DFT results

## Si10GeC [Cm]
PET-OMat-S (machine-learned potential) results
unit cell volume (Z = 2): 449.1 Å³

## As₂CaNi₂ [I4/mmm]
DFT (PBEsol) results
unit cell volume: 160.6 Å³
number of atoms in the cell: 10